Simulation summary

formula, symmetry, functional, result
K3AuO2, Pnnm, HSE, cell volume V 271.9 Å³; number of formula units Z 2
Pd2SmSi, Pnma, r²SCAN, unit cell volume (Z = 4) 289.1 Å³
Al2Ga2Sb3As, Fmm2, GGA-PBE, cell volume V 907.6 Å³; number of formula units Z 4; volume per atom 28.36 Å³
Ga3As2Sb, Imm2, revPBE, unit cell volume 317.3 Å³; number of atoms in the cell 12
PdCo3Si4, R3, GGA-PBE, cell volume V (hexagonal axes) 281.3 Å³; number of formula units Z 3
RhTi, P-6m2, revPBE, conventional cell volume 31.23 Å³; number of formula units Z 1
B20 CoSi, P213, GGA-PBEsol, volume of the unit cell 84.28 Å³; number of formula units Z 4
rock salt GeS, Fm-3m, DFT-LDA, unit-cell volume (Z = 4) 148.3 Å³
ScHfZr2, P4/mmm, PBEsol+SOC, volume of the conventional unit cell 88.22 Å³; number of atoms in the cell 4
TaZr2CN2, Imm2, r²SCAN, unit cell volume 141.8 Å³; number of atoms in the cell 12
GaLa2Si2Ge, P-6m2, r²SCAN, unit cell volume (Z = 1) 136.2 Å³
InSc16Ge7Se32, P-43m, HSEsol, conventional cell volume (56 atoms) 1402 Å³
TiCr5, C2/m, WC, volume of the conventional unit cell 142.3 Å³; number of formula units Z 2; volume per atom 11.86 Å³
GaAlSb2, P-4m2, GGA-PBEsol, unit cell volume 115.9 Å³; number of formula units Z 1; volume per atom 28.98 Å³
Zr3S2Se2Te2, P3m1, rev-vdW-DF2, volume of the unit cell 236.4 Å³; number of atoms in the cell 9
In3AlN2PAs, P1, r²SCAN, cell volume V (8 atoms) 151.8 Å³
Fe4TiZr, F-43m, r²SCAN, unit cell volume 338.6 Å³; number of formula units Z 4
U3O8, Cmmm, MS1, conventional cell volume 331.6 Å³; number of formula units Z 2
AcCs3Br6, P2_1/c, GGA-PBE, conventional cell volume 993.0 Å³; number of formula units Z 2; volume per atom 49.65 Å³
Li2GeO3, Cmc2_1, r²SCAN, unit cell volume (Z = 4) 253.4 Å³
In2AgAsS2, I-4m2, DFT-LDA, unit cell volume (12 atoms) 293.6 Å³
SnHg4Sr6Ge3, C2, GGA-PBEsol, cell volume V 843.0 Å³; number of formula units Z 2
NiMg2Sc, I4/mmm, r²SCAN, unit-cell volume 299.8 Å³; number of formula units Z 4
AgRu5Sc6, Immm, GGA-PBEsol, unit cell volume (24 atoms) 392.0 Å³
Lu2Se, P63/mmc, r²SCAN, unit-cell volume 153.5 Å³; number of formula units Z 2
Ag2IrHf, P4/mmm, PET-OMAD-S (machine-learned potential), unit-cell volume 66.14 Å³; number of atoms in the cell 4; volume per atom 16.54 Å³
ordered GaSe0.5S0.5, Cm, PBE+D3(BJ), volume of the unit cell 556.5 Å³; number of atoms in the cell 24
AlGaPSb, Pmm2, r²SCAN, cell volume V 97.99 Å³; number of formula units Z 1; volume per atom 24.50 Å³
HgNaKTe, F-43m, r2SCAN+rVV10, conventional cell volume 491.8 Å³; number of atoms in the cell 16
Au3SbSe4, P-1, r2SCAN+rVV10, unit-cell volume 389.8 Å³; number of formula units Z 2; volume per atom 24.36 Å³
BiLaOSe2, P4/nmm, r2SCAN+D4, cell volume V (Z = 2) 250.0 Å³
wurtzite InN, P63mc, GFN1-xTB (tight binding), conventional cell volume (Z = 2) 69.68 Å³